crystal, symmetry, system, functional, remark, result
ZrAuIn, P63/mmc, -, PBEsol, -, N(E) within ~0.2 eV of EF 0.362 states/eV per atom; modulus of rigidity (Hill average) 36.82 GPa; E_Hill 100.6 GPa; elastic stiffness constant C11 198.2 GPa; elastic stiffness constant C12 136.2 GPa; elastic stiffness constant C13 63.99 GPa
ZnNdSbO, #129, -, r2SCAN, -, averaged Nd self-IFC 164 N/m; averaged Zn self-IFC 65 N/m; averaged Sb self-IFC 105 N/m; averaged O self-IFC 141 N/m
SnZn₂O₄, #91, "O-site vacancy, 8d: 0.01, 0.26, 0.76", HSE06, further charges may be stable, charge-state transition level (2+/+) referenced to the VBM 2.33 eV; charge-state transition level (2+/+) under the CBM 0.99 eV; charge-state transition level (+/0) referenced to the VBM 2.33 eV; donor ionization energy (+/0) 0.99 eV
Bi₄La₈AsTe₃, #166, -, r2SCAN+rVV10, -, unscreened Drude ħω_p 3.37 eV; lowest plasmon energy 1.02 eV; width Δ(ħω) of the transparency band above the plasmon 0.22 eV; solar absorptance of an opaque sample 64 %; luminous transmittance T_lum for a 10 nm thin film 43 %; hyperbolic bandwidth 0.00 eV
In₁₁Pt₆La₅, #65, -, r2SCAN, -, average Bader charge of La 1.52 e; average Bader charge of Pt -1.36 e; average Bader charge of In 0.05 e
BeNa₆O₄, #186, -, r2SCAN, -, E_hull 26 meV per atom; E_coh per atom 3.63 eV atom⁻¹; ρ 2.75 g cm⁻³
Sr2MgReO6, I4/m, -, HSE06, -, highest Re on-site moment magnitude within atom-centered spheres 0.45 Bohr magnetons
ZnY₂S₄ thiospinel, -, evaluated at temperature T = 600 K, r2SCAN, -, cutoff frequency for 50% of the phonon heat transport in 100 nm grains 53 cm⁻¹; cutoff frequency for 90% of the phonon heat transport in 100 nm grains 130 cm⁻¹
Co₂FeB, #62, under biaxial strain of -1% in the (100) plane, r2SCAN, -, magnetization M 1.34 μB/atom
NpSc₂BiO₈, #65, -, r2SCAN, -, effective mass of electrons 0.54 mₑ
amorphous Sr0.8Al0.2O0.8N0.2 on 4H-SiC, -, -, r2SCAN with hybrid band edges, a learned potential made the glass; this method failed a lab check: barrier for electrons, electron barrier height -0.573 eV
CaOHCl, #186, -, r2SCAN, signs depend on the cell's orientation, ionic contribution to the Pockels coefficient r33 -2.55 pm/V; ionic contribution to the Pockels coefficient r51 -0.12 pm/V; ionic contribution to the Pockels coefficient r13 0.22 pm/V
Zn₂₀Sn₂₀O₆₀ glass, -, "O-site vacancy, mean of the individual site values, EF at the valence band top, Δμ = 0 relative to the O₂ molecule", r2SCAN, the same calculation in HSE06 failed its lab check; a learned potential made the glass, formation energy in charge state +2 0.11 eV; formation energy in charge state +1 1.85 eV; formation energy in charge state 0 3.12 eV
Pd₇Mg₂Sb₂, #44, -, r2SCAN, -, interband part of Im ε(ω) at a photon energy of 3 eV 8.1; interband part of Im ε(ω) at a photon energy of 5 eV 6.0
Al₆Ba₄O₁₂Te, #217, temperature: 300, "Boltzmann equation in PET-MAD, on a structure that the potential relaxed and DFT didn't", -, "coherence fraction κC/κL at 300 K (MLIP, BTE) 12.93 %; fractional four-phonon scattering rate Γ4/Γ_tot of heat-carrying phonons at 300 K from the Boltzmann transport equation (BTE) using an ML interatomic potential 5.7 %; phonon MFP at 50% of cumulative κL at 300 K from the Boltzmann transport equation with an MLIP 11.5 nm; MLIP lattice thermal conductivity in the a direction at 300 K from the phonon BTE 3.38 W/(m K); b-axis lattice thermal conductivity at 300 K (machine-learned interatomic potential, phonon BTE) 3.38 W/(m K); c-axis lattice thermal conductivity at 300 K from the Boltzmann transport equation with a machine-learned potential 3.38 W/(m K)"
TiGeO₄, #109, -, r2SCAN+rVV10, -, calculated band-gap energy 1.87 eV
NiFeB₂, #26, -, r2SCAN, -, highest magnetic moment on any atom 1.89 Bohr magnetons; saturation magnetization 0.00 T; Fermi-level spin polarization magnitude 0.00 %; energy change from FM to the most stable non-FM ordering -44 meV per magnetic atom
V₃B₂(100)/Te(101̄0) stack, -, -, r2SCAN+rVV10, this method failed a lab check: work of separation, interfacial work of separation 3.18 J/m²
EuTlBr₃, #63, -, r2SCAN+rVV10, -, number of electrons in occupied 4p states per Br atom 5.4; band center ε_4p − E_VBM of occupied Br states -4.55 eV
Al₃Pt₂, #164, -1% axial strain in the [112̄0] direction, r2SCAN, -, atomic volume 15.9 Å3/atom
InCaRbCl₆, #163, -, r2SCAN+rVV10, -, Vzz(Cl) 10.4 ×10²¹ V/m²; EFG asymmetry (Cl) 0.39; abs(CQ) for Cl 20.5 MHz; highest NQR transition frequency for Cl 10.5 MHz
MnBa₂B₂O₆, #12, -, r2SCAN+rVV10, not the ground state; doubtful: it includes the strain energy of another functional's geometry, formation enthalpy -2.87 eV atom⁻¹
RhNbSi, #62, -, r2SCAN+SOC, "The undoped crystal's own electrons and holes change the coefficient by 10 μV/K or more up to 10²¹ per cm³ at 300 K, up to 10²¹ at 600 K and up to 10²¹ at 900 K, and the second set's often at heavier doping and lower temperature too. Those values hang on the overlap, and on giving electrons and holes the same relaxation time. HSE06 gives these bands no gap", σcc/τ at zero doping and T = 300 K 51 ×10¹⁸ per Ω m s; σcc/τ at zero doping and T = 600 K 51 ×10¹⁸ per Ω m s; σcc/τ at zero doping and T = 900 K 53 ×10¹⁸ per Ω m s
ZrYSb₂, #166, -, r2SCAN+rVV10, -, C_abs/V of a small sphere in water (400–700 nm) 13 μm²/μm³; C_abs/V of a small sphere in water (700–1350 nm) 8.8 μm²/μm³